Calculated properties

| Crystal | Space group | Functional | Result |
|---|---|---|---|
| rhombohedral WTe₂ | R3m, No. 160 | r2SCAN+rVV10 | volume of the conventional unit cell (hexagonal axes, Z = 3) 233.5 Å³ |
| Zr2Mo2C3Si | Imm2 | r2SCAN meta-GGA | conventional cell volume (16 atoms) 211.0 Å³ |